Computed values

| Formula | Space group | Method | Shear sound speed (polycrystalline) [km s⁻¹] | Debye temperature (elastic) [K] |
|---|---|---|---|---|
| triclinic Ag₄Zn₂Si₂Se₅S₃ | P1 | PET-OMAD-S (machine-learned potential) | 1.898 | 226.3 |
| Li2LaLuTe4 | P2/m | PBEsol | 1.798 | 195.0 |
| trigonal SrGdZn₂Ga₂ | P3̄m1 | r2SCAN | 2.518 | 293.1 |
| monoclinic Ag₅CuAu | P2/m | PET-OMat-S (machine-learned potential) | 1.447 | 189.4 |
| triclinic Pd₈Se₇S | P1 | PET-MAD-S 1.6 (machine-learned potential) | 1.758 | 219.8 |
| rhombohedral GaAlPSb | R3m | PBEsol | 2.968 | 339.3 |
| LaY | P4/mmm | PBEsol | 1.896 | 195.7 |
| orthorhombic HfTi₃Ir₄ | Imm2 | PET-OMat-S (machine-learned potential) | 2.046 | 274.0 |